Simulation summary

| compound | space group | theory | DOS(E_F) [per eV per atom] |
|---|---|---|---|
| Hf3CuN | Cmcm, No. 63 | r2SCAN | 0.60 |
| Ir2PdZn8 | Immm | r2SCAN | 0.28 |
| U2PtSi2 | C2/m, No. 12 | r2SCAN | 0.82 |
| Y2Rh4SnGe3 | P-4m2, No. 115 | r2SCAN | 0.50 |
| Ti2Nb3Pd | P-1, No. 2 | r2SCAN | 0.89 |
| Pd4Pt3Cu2 | C2/m, No. 12 | r2SCAN | 1.02 |
| Zr4Co2In5 | P2/m, No. 10 | r2SCAN | 0.34 |
| ZnRh3O6 | Cmmm, No. 65 | r2SCAN | 0.48 |